Simulation summary

Ta₅VRhNi (space group #25) | PET-OMat-S (machine-learned potential) | unit-cell volume 130.1 Å³ | number of atoms in the cell 8 | volume per atom 16.26 Å³
SrEuTe₂ (space group #166) | r2SCAN | cell volume (hexagonal axes) 439.7 Å³ | number of atoms in the cell 12 | volume per atom 36.64 Å³
PtGe (space group #166) | PET-OMAD-S (machine-learned potential) | volume of the unit cell (hexagonal axes) 208.1 Å³ | number of formula units Z 6
In₅B₂AsSb₆ (space group #160) | PBEsol | volume of the unit cell (hexagonal axes) 1204 Å³ | number of atoms in the cell 42
Ba₂In₆BiSb (space group #38) | HISS | unit-cell volume (Z = 2) 649.2 Å³
SnSi₅ (space group #38) | PBE | conventional cell volume 543.2 Å³ | number of formula units Z 4
YPd₄Ag (space group #216) | r2SCAN | unit cell volume 419.3 Å³ | number of atoms in the cell 24
Pt₄Au₃ (space group #160) | PET-OMat-S (machine-learned potential) | unit cell volume (hexagonal axes) 346.6 Å³ | number of formula units Z 3 | volume per atom 16.50 Å³
Ga₃Al₃N₂As₄ (space group #156) | N12 | unit cell volume 220.7 Å³ | number of formula units Z 1 | volume per atom 18.39 Å³
KPdF3 (space group Pm-3m) | PBEsol+U | cell volume V (Z = 1) 75.70 Å³ | volume per atom 15.14 Å³
Dy₂MgCo₂ (space group #71) | r2SCAN | volume of the conventional unit cell (10 atoms) 197.6 Å³
rhombohedral graphite (C) | GFN1-xTB (tight binding) | cell volume (hexagonal axes, 6 atoms) 51.32 Å³
Cs₂CuCl (space group #63) | PET-MAD-S 1.6 (machine-learned potential) | unit cell volume 678.0 Å³ | number of atoms in the cell 16 | volume per atom 42.37 Å³
Li₂B₂₄C (space group #118) | r2SCAN | unit cell volume 391.5 Å³ | number of formula units Z 2
Sr2FeRuO6 (space group P21/c) | r²SCAN+U | cell volume V 241.6 Å³ | number of atoms in the cell 20 | volume per atom 12.08 Å³
ZrTa₂O₇ (space group #2) | r²SCAN+rVV10 | conventional cell volume 243.4 Å³ | number of atoms in the cell 20
NbCrN (space group P4/nmm) | vdW-DF-cx | volume of the conventional unit cell 66.20 Å³ | number of formula units Z 2
BaSrAg₆In (space group #156) | r2SCAN | conventional cell volume 216.7 Å³ | number of atoms in the cell 9 | volume per atom 24.07 Å³
MoMn4Fe18B6 (space group F-43m) | PBE | cell volume (Z = 4) 1168 Å³
MgZnO2 (space group Cm) | PET-OMat-S (machine-learned potential) | volume of the unit cell 196.9 Å³ | number of formula units Z 4
AgHg₂InTe₄ (space group #121) | HSE06+D3 | volume of the conventional unit cell (16 atoms) 526.1 Å³
C₈H₁₄N₂O₉Sr (space group #15) | r²SCAN+rVV10 | volume of the conventional unit cell (Z = 4) 1220 Å³
Cr₂O₅ (space group #15) | r2SCAN | unit cell volume (28 atoms) 266.6 Å³ | volume per atom 9.520 Å³
α-La₂S₃ | BEEF-vdW | conventional cell volume 510.8 Å³ | number of atoms in the cell 20